Calculated properties

formula & case & method & average DOS within approximately ±0.2 eV of the Fermi level [states/eV per atom] \\
\hline
rhodium monoarsenide & film, in (100) orientation,, about 11 Å thick, with Sb for the outermost As & LDA & 0.653 \\